Simulation summary

CsHfO2F (Pmma, no. 51)
functional: r2SCAN+rVV10
unit cell volume (10 atoms): 154.9 Å³

CdMn2O4 (I41/a)
functional: PBE
conventional cell volume: 340.8 Å³
number of atoms in the cell: 28

Mg5STe4 (Imm2, no. 44)
functional: r2SCAN
volume of the unit cell: 624.3 Å³
number of formula units Z: 2

CsO3Br (R3m)
functional: r2SCAN
unit-cell volume (hexagonal axes): 301.1 Å³
number of atoms in the cell: 15

NbRhZn (I4mm)
functional: PET-OMat-S (machine-learned potential)
volume of the conventional unit cell: 92.71 Å³
number of formula units Z: 2

Cs3NiO2(O2)2 (P-1, no. 2)
functional: r2SCAN+U
unit cell volume (Z = 2): 454.2 Å³
volume per atom: 22.71 Å³

LiRh2Sn (Fm-3m, no. 225)
functional: r2SCAN
volume of the unit cell (Z = 4): 232.3 Å³

TaNbSe (P4/nmm, no. 129)
functional: vdW-DF-cx
conventional cell volume (Z = 2): 110.0 Å³
volume per atom: 18.33 Å³

FeBi2F8 (C2/m)
functional: r2SCAN
volume of the conventional unit cell (22 atoms): 319.9 Å³

MgFeBr4 (P-1)
functional: r2SCAN+U
volume of the conventional unit cell (Z = 1): 165.2 Å³

Nb4Ga3Al (Pmmm)
functional: MACE-MPA-0 (machine-learned potential)
conventional cell volume: 133.5 Å³
number of formula units Z: 1

CdHg2Zn2O5 (R3m, no. 160)
functional: r2SCAN+D3(BJ)
volume of the conventional unit cell (hexagonal axes): 434.6 Å³
number of atoms in the cell: 30

Mg2PbXe (R-3m, no. 166)
functional: r2SCAN
unit cell volume (hexagonal axes): 536.8 Å³
number of atoms in the cell: 12

La2MgO4 (Cmce, no. 64)
functional: HSE06
cell volume V: 383.3 Å³
number of atoms in the cell: 28

NaTlGeF6 (F-43m, no. 216)
functional: r2SCAN+rVV10
conventional cell volume (Z = 4): 548.6 Å³

Sr4Zr3TiO12 (P-1, no. 2)
functional: HSE06
unit cell volume: 266.0 Å³
number of formula units Z: 1

ScNiPt4 (Cmmm)
functional: MACE-MPA-0 (machine-learned potential)
cell volume (Z = 2): 201.8 Å³
volume per atom: 16.82 Å³

Tm2CuB4O10 (P21/c, no. 14)
functional: r2SCAN+U
volume of the unit cell: 300.2 Å³
number of atoms in the cell: 34

SrEuNiWO6 (F-43m, no. 216)
functional: r2SCAN+U
unit cell volume (Z = 4): 490.8 Å³

Ba6Zn2GaIn3 (Immm)
functional: r2SCAN
cell volume V: 880.3 Å³
number of formula units Z: 2

lithium peroxide (P-62m, no. 189)
functional: r2SCAN
unit-cell volume: 96.41 Å³
number of atoms in the cell: 12

La3RhSi2 (Pnma, no. 62)
functional: r2SCAN
conventional cell volume: 627.6 Å³
number of formula units Z: 4

In2GaAs2Sb (Imm2, no. 44)
functional: PBE
volume of the unit cell: 356.3 Å³
number of atoms in the cell: 12

BeCdZn2TeSe3 (Pm, no. 6)
functional: SevenNet-0 (machine-learned potential)
conventional cell volume: 395.3 Å³
number of atoms in the cell: 16
volume per atom: 24.71 Å³